First-principles data

Formula & Symmetry & Method & Calculated spin-resolved band gap (one channel) [eV] \\
\hline
K$_3$Li$_2$F$_6$ & Fmmm & DFT-HSE06 & 8.30 \\